rhombohedral CaSrNF in R3m was studied in PET-MAD-S 1.6 (machine-learned potential), where its lowest zone-center optical phonon frequency (negative if imaginary) equals 89.00 cm^-1.

rhombohedral La₄Ga₃ in R-3 was studied in DFT (r2SCAN), where its average atomic basin volume of lanthanum from Bader analysis equals 25.7 Å^3 and its average atomic basin volume of gallium from Bader analysis equals 31.0 Å^3.

Within r2SCAN + SOC, C8H6CrO3 in P21/c is found to have an energy separation of the spin-split valence bands of 0.00 meV, a valence-band spin-splitting strength α_v of 0.00 eV Å, a CB spin splitting of 0.00 meV and a SOC-induced spin-splitting parameter α (conduction band) of 0.00 eV Å.

Electrons in monoclinic C₉H₉Br₂CuN₂ in C2/m was studied in r2SCAN + SOC (remark: The undoped crystal's own electrons and holes change the coefficient by 10 μV/K or more up to 10¹⁹ per cm³ at 300 K, up to 10²⁰ at 600 K and up to 10²¹ at 900 K, and the second set's often at heavier doping and lower temperature too. Those values hang on the gap, and on giving electrons and holes the same relaxation time. r2SCAN usually makes a gap too narrow. HSE06 gives these bands a gap of 1.19 eV), where its max. power factor/τ (T = 300 K) equals 6.2 ×10¹⁰ W/(m K² s), its max. power factor/τ (T = 600 K) equals 6.7 ×10¹⁰ W/(m K² s) and its max. power factor/τ (T = 900 K) equals 6.0 ×10¹⁰ W/(m K² s).